First-principles data

Mg₁₅Ag (P6̄m2, No. 187) / r²SCAN / cell volume V (16 atoms): 349.4 Å³
RbOsF₆ (R3̄, No. 148) / r²SCAN / cell volume V (hexagonal axes, Z = 3): 380.9 Å³ / volume per atom: 15.87 Å³